Simulation summary

When Au1 Ir1 Ni1 Zn3 Zr3 in P-6 is calculated with r2SCAN, the nearest-neighbour bond length d(Ni–Zn) is 2.57 Å, the nearest-neighbour bond length d(Au–Zn) is 2.61 Å, the nearest-neighbour bond length d(Ir–Zn) is 2.67 Å and the nearest-neighbour bond length d(Zr–Ni) is 2.76 Å. We ran r2SCAN on CaCu2Ga in P63/mmc and found that its nearest-neighbour bond length d(Cu–Ga) is 2.45 Å and its nearest-neighbour bond length d(Ca–Cu) is 2.87 Å. We ran r2SCAN+rVV10 on C13H14N2O4 in P-1 and found that its nearest-neighbour bond length d(H–O) is 0.99 Å, its nearest-neighbour bond length d(H–N) is 1.03 Å, its nearest-neighbour bond length d(C–H) is 1.08 Å, its nearest-neighbour bond length d(C–O) is 1.21 Å, its nearest-neighbour bond length d(C–N) is 1.28 Å and its nearest-neighbour spacing d(C–C) is 1.38 Å. When As1 Ge2 Ni8 in Immm is calculated with r2SCAN, the nearest-neighbour bond length d(Ni–Ge) is 2.34 Å and the nearest-neighbour bond length d(Ni–As) is 2.45 Å. When double perovskite Ba2ScSbO6 is calculated with r2SCAN, the nearest-neighbour bond length d(Sb–O) is 2.00 Å, the nearest-neighbour bond length d(Sc–O) is 2.11 Å and the nearest-neighbour bond length d(Ba–O) is 2.91 Å. We ran r2SCAN on ZrTaNb in Imma and found that its nearest-neighbour spacing d(Nb–Nb) is 2.69 Å, its nearest-neighbour bond length d(Ta–Nb) is 2.78 Å and its nearest-neighbour bond length d(Zr–Ta) is 3.20 Å. When Ti2IrCu in Fm-3m is calculated with r2SCAN, the nearest-neighbour bond length d(Ti–Cu) is 2.67 Å and the nearest-neighbour bond length d(Ti–Ir) is 2.67 Å. When K1 Li1 Pu1 S3 in Cmcm is calculated with r2SCAN, the nearest-neighbour bond length d(Li–S) is 2.37 Å, the nearest-neighbour bond length d(Pu–S) is 2.70 Å and the nearest-neighbour bond length d(K–S) is 3.23 Å. When C10H14CuO4 in P2_1/c is calculated with r2SCAN+rVV10, the nearest-neighbour bond length d(H–C) is 1.08 Å, the nearest-neighbour bond length d(C–O) is 1.27 Å and the nearest-neighbour bond length d(Cu–O) is 1.92 Å. When AgAl3 in R-3m is calculated with r2SCAN, the nearest-neighbour spacing d(Al–Al) is 2.80 Å and the nearest-neighbour bond length d(Ag–Al) is 2.81 Å. When As1 Cl1 Te1 in P3m1 is calculated with r2SCAN+rVV10, the nearest-neighbour bond length d(As–Te) is 2.75 Å and the nearest-neighbour bond length d(As–Cl) is 2.79 Å. We ran r2SCAN on Mg1 O6 Si2 Sn1 in C2/c and found that its nearest-neighbour bond length d(Si–O) is 1.60 Å, its nearest-neighbour bond length d(Mg–O) is 1.95 Å and its nearest-neighbour bond length d(Sn–O) is 2.13 Å.